Q: What does r²SCAN give for tetragonal lanthanum ruthenium silicide (LaRu₂Si₂) [I4/mmm] (wavelength: 633, thickness: 10)?
A: The lowest plasma energy ħω_p over all polarisations is 3.40 eV, the reflectance R at λ = 633 nm is 47 %, the plasmonic FOM (−Re ε/Im ε) at 633 nm is 0.00, the lightness L* is 74, the color coordinate a* is -2 and the yellowness (b*) is 10.